Mn3Pt (Pm-3m, Cu3Au type, collinear antiferromagnetic phase above 380 K, for Mn) by measurement -> ordered moment 2.4 μB
FePd (Fm-3m, disordered fcc, atomically disordered, for Fe) by measurement -> ordered moment 2.9 μB